DFT results

## zinc-blende GaAs [F-43m]
PW91 results
unit cell volume (8 atoms): 189.8 Å³

## ε-Fe
r²SCAN results
remark: doubtful
unit cell volume: 19.74 Å³
number of atoms in the cell: 2
volume per atom: 9.872 Å³